Simulation summary

cubic AuAs2 (Pa-3, no. 205) | r²SCAN | R at λ = 450 nm: 57 % | R at λ = 550 nm: 59 % | R at λ = 633 nm: 56 % | R at λ = 650 nm: 55 %